Calculations on Ba3LaS4 (P2/c) with r2SCAN+rVV10 yield a maximum phonon frequency of 241 cm^-1, a ⟨ω_ph⟩ of 144 cm^-1, a first-moment Debye temperature of 276 K, a largest gap in the vibrational density of states (VDOS) of 34 cm^-1, an E_ZPE of 26.8 meV/atom and a specific heat capacity at constant volume c_V (T = 298 K) of 0.280 J g⁻¹ K⁻¹.
Calculations on CoMn3O8 (P63mc) with r2SCAN+U yield a maximum phonon frequency of 734 cm^-1, a ⟨ω_ph⟩ of 445 cm^-1, a first-moment Debye temperature of 854 K, a largest gap in the vibrational density of states (VDOS) of 0 cm^-1, an E_ZPE of 82.8 meV/atom and a specific heat capacity at constant volume c_V (T = 298 K) of 0.580 J g⁻¹ K⁻¹.
With r2SCAN+U, we obtain for BiNi2InO6 (R3) a maximum phonon frequency of 618 cm^-1, a highest LO phonon frequency at Γ of 610 cm^-1, a ⟨ω_ph⟩ of 334 cm^-1, a first-moment Debye temperature of 642 K, a largest gap in the vibrational density of states (VDOS) of 11 cm^-1 and an E_ZPE of 62.2 meV/atom.
With r2SCAN+rVV10, we obtain for K4OBr2 (I4/mmm) a maximum phonon frequency of 354 cm^-1, a highest LO phonon frequency at Γ of 350 cm^-1, a ⟨ω_ph⟩ of 123 cm^-1, a first-moment Debye temperature of 236 K, a largest gap in the vibrational density of states (VDOS) of 46 cm^-1 and an E_ZPE of 22.9 meV/atom.
With r2SCAN+rVV10, we obtain for Cs2PoI6 (Fm-3m) a maximum phonon frequency of 160 cm^-1, a highest LO phonon frequency at Γ of 159 cm^-1, a ⟨ω_ph⟩ of 62 cm^-1, a first-moment Debye temperature of 119 K, a largest gap in the vibrational density of states (VDOS) of 44 cm^-1 and an E_ZPE of 11.5 meV/atom.
With r2SCAN+rVV10, we obtain for IrTe6Cl3 (R-3c) a maximum phonon frequency of 205 cm^-1, a highest LO phonon frequency at Γ of 204 cm^-1, a ⟨ω_ph⟩ of 123 cm^-1, a first-moment Debye temperature of 237 K, a largest gap in the vibrational density of states (VDOS) of 0 cm^-1 and an E_ZPE of 22.9 meV/atom.
Calculations on LaRhGe2 (Cmcm) with r2SCAN yield a maximum phonon frequency of 253 cm^-1, a ⟨ω_ph⟩ of 140 cm^-1, a first-moment Debye temperature of 268 K, a largest gap in the vibrational density of states (VDOS) of 0 cm^-1, an E_ZPE of 26.0 meV/atom and a specific heat capacity at constant volume c_V (T = 298 K) of 0.247 J g⁻¹ K⁻¹.
Calculations on Na2Tm2B2TeO10 (P2_1/c) with r2SCAN yield a maximum phonon frequency of 1475 cm^-1, a highest LO phonon frequency at Γ of 1469 cm^-1, a ⟨ω_ph⟩ of 444 cm^-1, a first-moment Debye temperature of 852 K, a largest gap in the vibrational density of states (VDOS) of 214 cm^-1 and an E_ZPE of 82.6 meV/atom.